First-principles data

DD-r2SCANH predicts that Ba₃Sm₂WO₉ (P3̄m1, trigonal) (remark: 4f levels left out) has a DD-r²SCANH E_g(min. direct) − E_g(fundamental) of 0.07 eV. DD-r2SCANH with spin-orbit coupling gives MgZrO3 (R-3) a DD-r²SCANH E_g(min. direct) − E_g(fundamental) of 0.02 eV. DD-r2SCANH with spin-orbit coupling gives PdSO₄ (C2/c, monoclinic) a DD-r²SCANH E_g(min. direct) − E_g(fundamental) of 0.01 eV. DD-r2SCANH with spin-orbit coupling gives Ba2ZnP2 (Ibam) a DD-r²SCANH E_g(min. direct) − E_g(fundamental) of 0.12 eV. DD-r2SCANH with spin-orbit coupling gives 2H-BaNiO3 (P63/mmc) a DD-r²SCANH E_g(min. direct) − E_g(fundamental) of 0.00 eV.